Simulation summary

When LiCrVTe3 (space group R3c) is calculated with r2SCAN+rVV10, the ρ is 6.04 g/cc, the energy relative to the most stable decomposition products is 29 meV/atom, the cohesive energy of the solid is 3.65 eV per atom and the density of states at the Fermi level is 0.15 per eV per atom. When Cd(OH)2 (space group Cmc21) is calculated with r2SCAN+rVV10, the ρ is 5.11 g/cc, the energy relative to the most stable decomposition products is 25 meV/atom and the cohesive energy of the solid is 3.50 eV per atom. In the lab, Cd(OH)2 (trigonal, P-3m1) shows a density of 4790 kg/m³, or 4.79 g/cm³ (288 K). We ran DFT (r2SCAN) on ZnInGaAl2 (space group I4mm) and found that its ρ is 5.29 g/cc, its energy relative to the most stable decomposition products is 70 meV/atom, its cohesive energy of the solid is 2.71 eV per atom and its density of states at the Fermi level is 0.30 per eV per atom. When KIrPtSb2 (space group P4/nmm) is calculated with DFT (r2SCAN), the ρ is 8.68 g/cc, the cohesive energy of the solid is 4.14 eV per atom and the density of states at the Fermi level is 0.54 per eV per atom. When Mn2Mg4GeO8 (space group No. 139) is calculated with DFT (r2SCAN), the ρ is 4.35 g/cc and the cohesive energy of the solid is 5.11 eV per atom. When Tl2O (space group R-3m) is calculated with DFT (r2SCAN), the ρ is 9.81 g/cc and the energy relative to the most stable decomposition products is -96 meV/atom. In the lab, it shows a density of 10.36 g/cm³ (rhombohedral). We ran PBE+D3 on ZrICl (space group No. 156) and found that its ρ is 5.54 g/cc and its density of states at the Fermi level is 0.41 per eV per atom. When HgCu2PbS4 (space group No. 121) is calculated with hybrid DFT (HSE06), the ρ is 6.19 g/cc and the energy relative to the most stable decomposition products is 56 meV/atom.